Simulation summary

formula; symmetry; theory; result
Al2La4O; I4/mmm, #139; SevenNet-0 (machine-learned potential); "unit-cell volume 404.5 Å³; number of atoms in the cell 14; volume per atom 28.89 Å³"
AlSr2AsO6; Fm-3m, #225; r2SCAN meta-GGA; unit-cell volume (40 atoms) 429.3 Å³
Al2Cu3Rh3; R-3m, #166; DFT (PBE); "unit-cell volume (hexagonal axes) 326.4 Å³; number of atoms in the cell 24"
wurtzite InAs; P63mc, #186; MACE-MPA-0 (machine-learned potential); unit-cell volume (Z = 2) 118.9 Å³